Calculated properties

Mg₆LaSc in P4/mmm; PET-OMat-S (machine-learned potential); enthalpy of formation -0.07 eV atom⁻¹
cubic perovskite potassium nickel trifluoride; r²SCAN+U; average self-force constant of K 44 N/m; average self-force constant of Ni 237 N/m; average self-force constant of F 100 N/m
MgTa2Pt9 in P4/mmm; r2SCAN; compression modulus 247 GPa
Sc₂Fe₃Sn in P6₃/mmc; r2SCAN; principal EFG component Vzz at the Sc site -0.75 ×10²¹ V/m²; Sc quadrupolar asymmetry parameter ηQ 0.00; magnitude of the Sc quadrupole coupling constant 3.99 MHz; maximum scandium nuclear quadrupole resonance (NQR) frequency 0.856 MHz; principal EFG component Vzz at the Fe site -5.82 ×10²¹ V/m²; Fe quadrupolar asymmetry parameter ηQ 0.03